DFT results

Crystal	Space group	Theory	Reflectance (450 nm) [%]	Reflectance (550 nm) [%]	Reflectance (633 nm) [%]	Reflectance (650 nm) [%]
Pd2ZrIn	P6_3/mmc	r2SCAN meta-GGA	47	52	42	40
AuSn5As4	I4/mmm	r2SCAN meta-GGA	77	75	72	72
Rh3Zn4	R-3	r2SCAN meta-GGA	52	57	57	57
Pd6GaSe2	I4mm	r2SCAN meta-GGA	61	64	65	65
SrMgZn2In	Imm2	r2SCAN meta-GGA	56	61	57	57
Sr2Pt4AuSn3	P-4m2	r2SCAN meta-GGA	49	51	56	58
ZrFe4Pt	F-43m	r2SCAN meta-GGA	53	60	63	63
Sc6P2SeS3	C2/m	r2SCAN meta-GGA	24	15	18	23
Sc2Mg	P-3m1	r2SCAN meta-GGA	59	53	54	55
ScNi2Zn2	C2/m	r2SCAN meta-GGA	49	52	55	55
Ni2RhPtSi2	P4mm	r2SCAN meta-GGA	49	51	51	52
YZrAs2	P4/mmm	r2SCAN meta-GGA	37	34	33	33
La2PtGa	P2_1/m	r2SCAN meta-GGA	40	51	58	60
NiPtCu	Imm2	r2SCAN meta-GGA	58	64	68	68
Y5Sb4S	Immm	r²SCAN+rVV10	37	37	37	37
InSn2Bi	Fm-3m	r²SCAN+rVV10	86	79	78	78
Co3CdN	Pm-3m	r2SCAN meta-GGA	35	44	54	54
PtCu2Zn4	I4/mmm	r2SCAN meta-GGA	50	66	69	69
Mg2RhIr	Cm	r2SCAN meta-GGA	62	60	56	56
Zr4Cu	I4/m	r2SCAN meta-GGA	57	55	58	59
Ca3Pd2As4	C2/m	r2SCAN meta-GGA	41	43	41	40
YRhAgIn	F-43m	r2SCAN meta-GGA	45	46	53	53
Ti3Au2In3	P-62m	r2SCAN meta-GGA	49	53	54	54
Ti2InB2	Cmmm	r2SCAN meta-GGA	47	47	49	49
La3Pt8Zn	R3m	r2SCAN meta-GGA	54	51	51	51
BaPtGe	Pnma	r2SCAN meta-GGA	37	43	49	49
BaCa2MgRh	P4/mmm	r2SCAN meta-GGA	47	49	50	49
Sc4Ag3Al	R-3m	r2SCAN meta-GGA	45	44	46	47
Hf5Sn3N	P6_3/mcm	r2SCAN meta-GGA	47	47	48	48
CaYCo4Ge4	P4/mmm	r2SCAN meta-GGA	46	41	44	46
BaAgAuBi2	P2_1/m	r²SCAN+rVV10	51	46	49	49
La2TaIr4Ge3	P-4m2	r2SCAN meta-GGA	45	41	42	43